Simulation summary

Crystal & Space group & Case & Functional & Result \\
\hline
Ti5S8 & No. 8 & - & r2SCAN+rVV10 & Ti 3d orbital occupancy per atom 2.8; centre of gravity of the occupied Ti 3d states with respect to the Fermi energy -3.34 eV; S 3p orbital occupancy per atom 4.6; centre of gravity of the occupied S 3p states with respect to the Fermi energy -4.00 eV \\
Gd3BiO3 & No. 12 & - & r2SCAN & rigidity modulus 43.8 GPa; E 114 GPa; Poisson ratio (ν) 0.30; mass density 8.81 g/cm^3; bulk modulus 96.1 GPa; universal elastic anisotropy index 0.16 \\
MnW2Se2S4 & Pc & - & r2SCAN+rVV10 shifted to the HSE06 gap & refractive index n at 589 nm for polarisation normal to (100) 3.25; RI at 589 nm (along b) 4.65; nc(589 nm) 4.94 \\
Pd(NO3)2 (palladium dinitrate) & No. 14 & positive charge carriers (holes) & HSE06 + spin-orbit coupling & maximum PF/τ at 300 K 14 ×10¹⁰ W/(m K² s); maximum PF/τ at 600 K 22 ×10¹⁰ W/(m K² s); maximum PF/τ at 900 K 24 ×10¹⁰ W/(m K² s) \\